Calculated properties

Formula; Symmetry; Theory; Remark; Cell volume V [Å³]; Number of atoms in the cell
COV₂; #187; SevenNet-0 (machine-learned potential); doubtful: it relaxed to a cell whose proportions differ from the given one's by over 8%; 41.64; 4